Calculated properties

When Hf2Zr2Se7Te (Cm) (at 3 GPa) is calculated with DFT-r2SCAN, the density of electronic states g(E) within roughly 0.4 eV on either side of the Fermi level is 0.134 states/eV per atom.
We ran r²SCAN-L on selenium on the nitrogen site in Yb2CN2O2 (P-3m1) (1 in every 8 substituted) and found that its density of electronic states g(E) within roughly 0.4 eV on either side of the Fermi level is 0.308 states/eV per atom.
When ordered CrTa0.5Nb0.5C2 (R-3m) (R-3m chemical order, 40% hetero-pairs) is calculated with DFT-r2SCAN, the density of electronic states g(E) within roughly 0.4 eV on either side of the Fermi level is 0.344 states/eV per atom, the spin polarization around the Fermi energy is 31.03 % and the largest on-site spin moment is 2.250 μ_B.
We ran DFT-r2SCAN on neutral copper on the lanthanum site in CaLa2Cu2Al7 intermetallic (C2/m) (periodic cell with 36 atoms) and found that its density of electronic states g(E) within roughly 0.4 eV on either side of the Fermi level is 0.393 states/eV per atom.